First-principles data

| compound | symmetry | theory | remark | result |
|---|---|---|---|---|
| cubic nickel aluminum germanide Ni3Al15Ge4 | Im-3m | r2SCAN | - | unit cell volume (88 atoms) 1470 Å³ |
| monoclinic Ta5(NH2)N8 | C2/m | r2SCAN | - | volume of the conventional unit cell (64 atoms) 748.2 Å³; volume per atom 11.69 Å³ |
| hexagonal SrPt2Hg3 intermetallic | P6/mmm | SevenNet-l3i5 (machine-learned potential) | - | unit cell volume (6 atoms) 138.9 Å³; volume per atom 23.15 Å³ |
| K2NaAs | F-43m | WC | - | unit cell volume 454.5 Å³; number of atoms in the cell 16 |
| tetragonal RhPd3Cu4 intermetallic | I4/mmm | PBEsol | - | unit cell volume 206.2 Å³; number of atoms in the cell 16 |
| hexagonal Cu5In intermetallic | P-62m | AM05 | - | unit cell volume (Z = 1) 76.99 Å³; volume per atom 12.83 Å³ |
| VTaNbC3 | Cm | PBEsol | - | unit cell volume (12 atoms) 123.2 Å³ |
| rhombohedral barium bismuth scandium oxide BaBi2Sc2O7 | R32 | PBEsol | - | conventional cell volume (hexagonal axes) 719.2 Å³; number of atoms in the cell 36; volume per atom 19.98 Å³ |
| hexagonal YH3O3 | P6_3/m | PBEsol | - | volume of the conventional unit cell (Z = 2) 117.2 Å³ |
| orthorhombic InAl3P3As | Pmm2 | PBEsol | - | unit-cell volume 177.3 Å³; number of formula units Z 1 |
| orthorhombic TaMo2 intermetallic | Cmme | r2SCAN | - | volume of the conventional unit cell 196.4 Å³; number of atoms in the cell 12 |
| orthorhombic CaY2Au2CuIn3 | Amm2 | PET-OMat-S (machine-learned potential) | - | cell volume 408.2 Å³; number of formula units Z 2 |
| tetragonal gadolinium bismuth nitride Gd2BiN | P4/nmm | r2SCAN | - | unit-cell volume (Z = 2) 193.5 Å³; volume per atom 24.19 Å³ |
| orthorhombic Be2Hg3S4Se | Imm2 | PBEsol | - | conventional cell volume 417.7 Å³; number of formula units Z 2 |
| monoclinic Ga4Al2P3N3 | Pm | PBEsol | - | unit cell volume (Z = 1) 182.4 Å³ |
| CsZnP | P63/mmc | r2SCAN | - | unit cell volume (Z = 2) 169.9 Å³ |
| tetragonal Ba3Cu2S2F4 | I4/mmm | optB86b-vdW | - | unit cell volume (Z = 2) 417.3 Å³; volume per atom 18.97 Å³ |
| orthorhombic gallium aluminum arsenide GaAl4As5 | Imm2 | MACE-MPA-0 (machine-learned potential) | - | cell volume 468.9 Å³; number of formula units Z 2 |
| monoclinic C11H11ClN2O4 | P2_1 | r2SCAN+rVV10 | - | cell volume 544.6 Å³; number of formula units Z 2 |
| Si | - | LAK | - | conventional cell volume (8 atoms) 163.3 Å³; volume per atom 20.41 Å³ |
| trigonal W3Si5C8 | P3m1 | r2SCAN | - | volume of the unit cell 181.3 Å³; number of atoms in the cell 16 |
| tetragonal TiMoFeRu3GaGe | P4/nmm | r2SCAN | - | unit-cell volume (16 atoms) 217.3 Å³ |
| orthorhombic magnesium cadmium sulfide Mg3CdS4 | Pmn2_1 | r2SCAN | - | volume of the conventional unit cell 373.3 Å³; number of atoms in the cell 16; volume per atom 23.33 Å³ |
| orthorhombic lithium copper oxide Li5CuO3 | Cmme | r2SCAN | - | unit cell volume 316.4 Å³; number of atoms in the cell 36 |
| trigonal TaCrSiC3 | P3m1 | PBEsol | - | unit cell volume 69.31 Å³; number of formula units Z 1; volume per atom 11.55 Å³ |
| HfSi4C5 | P3m1 | SCAN+rVV10 | - | conventional cell volume 112.9 Å³; number of formula units Z 1 |
| Ta5WLi4 | Cmmm | MACE-MPA-0 (machine-learned potential) | doubtful: it relaxed to a cell whose proportions differ from the given one's by over 8% | cell volume V 356.4 Å³; number of atoms in the cell 20 |
| tetragonal VGeSi | I4mm | LDA | - | unit cell volume 78.80 Å³; number of formula units Z 2 |
| orthorhombic Sn2Ge4SiC | Fmm2 | AM05 | - | cell volume 704.5 Å³; number of formula units Z 4; volume per atom 22.01 Å³ |
| monoclinic GaB3PAs3 | Cm | PET-OMat-S (machine-learned potential) | - | volume of the conventional unit cell (Z = 2) 247.7 Å³; volume per atom 15.48 Å³ |
| monoclinic AlPSeS2 | C2/m | HSE06+D3(BJ) | - | conventional cell volume 449.6 Å³; number of formula units Z 4; volume per atom 22.48 Å³ |
| rhombohedral HgZn3STe3 | R3m | HISS | - | conventional cell volume (hexagonal axes, 24 atoms) 663.3 Å³ |